[r²SCAN] Pd9Cu2Bi in P4/mmm, #123: bulk modulus = 164 GPa
[r2SCAN with spin–orbit coupling] SrCu2F8 in I422 (remark: The holes are so heavy that they may hop rather than move in bands, which the calculation assumes): thermoelectric power of the undoped crystal at 900 K = -120 uV/K